First-principles data

Task: estimate the r2SCAN result for Ti4WC4N [R-3m].
Answer: mean Bader effective charge QB of Ti 1.81 e, mean Bader effective charge QB of W 1.76 e, mean Bader effective charge QB of C -1.81 e and mean Bader effective charge QB of N -1.76 e

Q: What does r2SCAN+rVV10 give for C₄H₁₀Cl₂FeN₂ [C2/c, no. 15]?
A: The mean Bader effective charge QB of N is -1.13 e, the mean Bader effective charge QB of H is 0.11 e, the mean Bader effective charge QB of Fe is 1.33 e, the mean Bader effective charge QB of C is 0.31 e and the mean Bader effective charge QB of Cl is -0.73 e.

Task: estimate the r2SCAN+rVV10 result for (H₃O)I·2H₂O [Cc, no. 9].
Answer: mean Bader effective charge QB of O -1.24 e, mean Bader effective charge QB of H 0.63 e and mean Bader effective charge QB of I -0.68 e

Q: What does r2SCAN give for scheelite LuPO₄?
A: The mean Bader effective charge QB of Lu is 2.33 e, the mean Bader effective charge QB of P is 3.88 e and the mean Bader effective charge QB of O is -1.55 e.

Task: estimate the r2SCAN result for Ba₂Au₃Ga [Pmm2, no. 25].
Answer: mean Bader effective charge QB of Ba 1.32 e, mean Bader effective charge QB of Au -0.87 e and mean Bader effective charge QB of Ga -0.03 e

Task: estimate the r2SCAN+U+rVV10 result for SrMnCl₆ [C2/c, no. 15].
Answer: mean Bader effective charge QB of Sr 1.65 e, mean Bader effective charge QB of Mn 1.65 e and mean Bader effective charge QB of Cl -0.55 e

Q: What does r2SCAN+rVV10 give for C₉H₉NO₃ [P1̄, no. 2]?
A: The mean Bader effective charge QB of C is 0.14 e, the mean Bader effective charge QB of H is 0.08 e, the mean Bader effective charge QB of O is -0.75 e and the mean Bader effective charge QB of N is 0.25 e.

Q: What does r2SCAN+U give for MnSbF4 [I41/amd]?
A: The mean Bader effective charge QB of Mn is 1.53 e, the mean Bader effective charge QB of Sb is 1.66 e and the mean Bader effective charge QB of F is -0.80 e.

Q: What does r2SCAN give for hilgardite-type Ca₂B₅O₉Br?
A: The mean Bader effective charge QB of Ca is 1.66 e, the mean Bader effective charge QB of B is 2.43 e, the mean Bader effective charge QB of O is -1.63 e and the mean Bader effective charge QB of Br is -0.78 e.

Task: estimate the r2SCAN result for TaNbGe [Pnma, no. 62].
Answer: mean Bader effective charge QB of Ta 0.52 e, mean Bader effective charge QB of Nb 0.83 e and mean Bader effective charge QB of Ge -1.35 e

Q: What does r2SCAN give for CaLa₂Ru [R3̄m, no. 166]?
A: The mean Bader effective charge QB of Ca is 0.06 e, the mean Bader effective charge QB of La is 0.82 e and the mean Bader effective charge QB of Ru is -1.71 e.

Task: estimate the r2SCAN+rVV10 result for As₂Se₂S [P1̄, no. 2].
Answer: mean Bader effective charge QB of As 0.58 e, mean Bader effective charge QB of Se -0.31 e and mean Bader effective charge QB of S -0.54 e